Computed values

- Pd2HfY (space group #166): r2SCAN plasma frequency ωp 4.16 eV, root-mean-square Fermi velocity 4.48 ×10⁵ m/s, interconnect figure of merit ρλ 13.8 ×10⁻¹⁶ Ω m², minimum plasma frequency 3.36 eV, highest plasma frequency ωp in any direction 4.50 eV, resistivity–mean free path product along the best axis 12.1 ×10⁻¹⁶ Ω m²
- ordered Cu3Sn0.5Ge0.5 (space group #187): r2SCAN interband contribution to ε2 at 3 eV 13, interband contribution to ε2 at 5 eV 7.7
- Ag4Au4Se3S (space group Cm): LDA (remark: doubtful: it includes the strain energy of another functional's geometry) mixing energy relative to AgAuS and AgAuSe in the P21/m structure 4.472 meV/atom
- CuBa2O4 (space group #139): r2SCAN 1D u_rms(Ba) at 298 K 0.081 Å, 1D u_rms(Cu) at 298 K 0.072 Å, 1D u_rms(O) at 298 K 0.100 Å
- RbNaTe (space group P4/nmm): r2SCAN+rVV10 V/N 37 Å^3/atom
- ordered W0.5Mo0.5CoP2 (space group #187): r2SCAN interband contribution to ε2 at 3 eV 17, interband contribution to ε2 at 5 eV 13
- GePN3 (space group #4), T/K = 600: r2SCAN κph 24 W/m·K, κ_lat without phonon-isotope scattering 24 W/m·K, lattice thermal conductivity at a crystallite size of 100 nm 11 W/m·K, phonon thermal diffusivity 8.2 mm²/s, isochoric heat capacity Cv 2.90 MJ/(m³ K), heat-capacity-weighted phonon–phonon linewidth in per cent of frequency 1.3
- Co20Mn3B6 (space group #225): r2SCAN DOS(EF) 0.75 per eV per atom
- BaWN3 (space group C2/m), (010) surface, 7.7 Å film: HSE06 E_vac − E_CBM 1.6 eV
- Ga3Cu3SeS5 (space group P31m): PET-OMat-S (machine-learned potential) (remark: without LO-TO splitting) highest phonon wavenumber at q = 0 (without LO–TO splitting) 357 cm-1
- zincite (zinc monoxide), nearest-neighbor Ga_Zn–Ga_Zn pair: HSE06 E_bind (energy cost of separating the pair) for Ga_Zn^{•} + Ga_Zn^{•} -> (Ga_Zn-Ga_Zn)^{••} -0.56 eV
- rocksalt titanium(IV) carbide, +1.5% axial strain in the [110] direction: PBEsol (remark: without LO-TO splitting) highest phonon wavenumber at q = 0 (without LO–TO splitting) 546 cm-1
- TiSr3O5 (space group #140): r2SCAN conduction-band effective mass 1.40 m₀
- BiSiTe3 (space group #162), T/K = 600: r2SCAN+rVV10 median speed of heat-carrying phonons along the highest-κ direction 1.2 km s⁻¹, median phonon lifetime (heat-carrying modes, κ_max direction) 12 ps
- ordered Sc2Te2.5S0.5 (space group #12): r2SCAN+rVV10 optical absorption per unit volume of a small spherical particle in water between 400 and 700 nm 15 μm²/μm³, optical absorption per unit volume of a small spherical particle in water between 700 and 1350 nm 2.7 μm²/μm³
- WSe2 (space group P-6m2): GFN1-xTB (tight binding) (remark: doubtful: it relaxed to a cell whose proportions differ from the given one's by over 8%) conduction-band effective mass 0.61 m₀